Ti4Ta2Al3C3 [C2/c, monoclinic]
functional: r²SCAN
titanium 3d density of states at the Fermi energy per eV per titanium atom: 0.61
tantalum 5d density of states at the Fermi energy per eV per tantalum atom: 0.50
aluminum 3p density of states at the Fermi energy per eV per aluminum atom: 0.11
carbon 2p density of states at the Fermi energy per eV per carbon atom: 0.030

Au2HfGa [I4/mmm]
functional: r²SCAN
gold 5d density of states at the Fermi energy per eV per gold atom: 0.098
hafnium 5d density of states at the Fermi energy per eV per hafnium atom: 0.74
gallium 4s density of states at the Fermi energy per eV per gallium atom: 0.11
gallium 4p density of states at the Fermi energy per eV per gallium atom: 0.27

CrFe6Ge [Pm-3, cubic]
functional: r²SCAN
chromium 3d density of states at the Fermi energy per eV per chromium atom: 0.62
iron 3d density of states at the Fermi energy per eV per iron atom: 0.52
germanium 4s density of states at the Fermi energy per eV per germanium atom: 0.028
germanium 4p density of states at the Fermi energy per eV per germanium atom: 0.28

Zr3Ru4Al [R-3m, rhombohedral]
functional: r²SCAN
zirconium 4d density of states at the Fermi energy per eV per zirconium atom: 0.27
ruthenium 4d density of states at the Fermi energy per eV per ruthenium atom: 0.29
aluminum 3p density of states at the Fermi energy per eV per aluminum atom: 0.27

V2RuC [R-3m]
functional: r²SCAN
vanadium 3d density of states at the Fermi energy per eV per vanadium atom: 0.86
ruthenium 4d density of states at the Fermi energy per eV per ruthenium atom: 0.76
carbon 2p density of states at the Fermi energy per eV per carbon atom: 0.059

TiSb3S8 [R-3m, rhombohedral]
functional: r2SCAN+rVV10
titanium 3d density of states at the Fermi energy per eV per titanium atom: 0.73
antimony 5s density of states at the Fermi energy per eV per antimony atom: 0.20
antimony 5p density of states at the Fermi energy per eV per antimony atom: 0.027
sulfur 3p density of states at the Fermi energy per eV per sulfur atom: 0.19

Sm2Co5B2 [Cmcm, orthorhombic]
functional: r²SCAN
samarium 5d density of states at the Fermi energy per eV per samarium atom: 0.35
cobalt 3d density of states at the Fermi energy per eV per cobalt atom: 0.69
boron 2p density of states at the Fermi energy per eV per boron atom: 0.18

Y2IrSn4 [Amm2, orthorhombic]
functional: r²SCAN
yttrium 4d density of states at the Fermi energy per eV per yttrium atom: 0.53
iridium 5d density of states at the Fermi energy per eV per iridium atom: 0.53
tin 5s density of states at the Fermi energy per eV per tin atom: 0.059
tin 5p density of states at the Fermi energy per eV per tin atom: 0.30

Sc8Ru2In [Imm2, orthorhombic]
functional: r²SCAN
scandium 3d density of states at the Fermi energy per eV per scandium atom: 0.70
ruthenium 4d density of states at the Fermi energy per eV per ruthenium atom: 0.24
indium 5s density of states at the Fermi energy per eV per indium atom: 0.015
indium 5p density of states at the Fermi energy per eV per indium atom: 0.18

Ni6GeS2 [I4mm, tetragonal]
functional: r²SCAN
nickel 3d density of states at the Fermi energy per eV per nickel atom: 0.54
germanium 4s density of states at the Fermi energy per eV per germanium atom: 0.012
germanium 4p density of states at the Fermi energy per eV per germanium atom: 0.24
sulfur 3p density of states at the Fermi energy per eV per sulfur atom: 0.32

MgCoRh2 [P4/mmm]
functional: r²SCAN
cobalt 3d density of states at the Fermi energy per eV per cobalt atom: 0.75
rhodium 4d density of states at the Fermi energy per eV per rhodium atom: 0.61

Sr2PtAuIn4 [Amm2, orthorhombic]
functional: r²SCAN
strontium 4d density of states at the Fermi energy per eV per strontium atom: 0.36
platinum 5d density of states at the Fermi energy per eV per platinum atom: 0.19
gold 5d density of states at the Fermi energy per eV per gold atom: 0.067
indium 5s density of states at the Fermi energy per eV per indium atom: 0.065
indium 5p density of states at the Fermi energy per eV per indium atom: 0.42

Ca3EuMn2O8 [P4mm, tetragonal]
functional: r2SCAN+U
calcium 3d density of states at the Fermi energy per eV per calcium atom: 0.006
europium 5d density of states at the Fermi energy per eV per europium atom: 0.018
europium 4f density of states at the Fermi energy per eV per europium atom: 4.71
manganese 3d density of states at the Fermi energy per eV per manganese atom: 0.25
oxygen 2p density of states at the Fermi energy per eV per oxygen atom: 0.056

PtAu5Zn6 [Immm]
functional: r²SCAN
platinum 5d density of states at the Fermi energy per eV per platinum atom: 0.22
gold 5d density of states at the Fermi energy per eV per gold atom: 0.057
zinc 3d density of states at the Fermi energy per eV per zinc atom: 0.005

Ti3Ni3PdAs4 [Pm]
functional: r²SCAN
titanium 3d density of states at the Fermi energy per eV per titanium atom: 0.34
nickel 3d density of states at the Fermi energy per eV per nickel atom: 0.15
palladium 4d density of states at the Fermi energy per eV per palladium atom: 0.068
arsenic 4s density of states at the Fermi energy per eV per arsenic atom: 0.004
arsenic 4p density of states at the Fermi energy per eV per arsenic atom: 0.059

Tc2H [P-3m1, trigonal]
functional: r²SCAN
technetium 4d density of states at the Fermi energy per eV per technetium atom: 0.72
hydrogen 1s density of states at the Fermi energy per eV per hydrogen atom: 0.017